Calculated properties

PBEsol+DMFT run on TaAlRu4 [F-43m] finished: electronic specific heat coefficient = 21.288 mJ/(mol K²)
PBEsol+DMFT run on VMoP2 [Pmc21] finished: electronic specific heat coefficient = 7.312 mJ/(mol K²)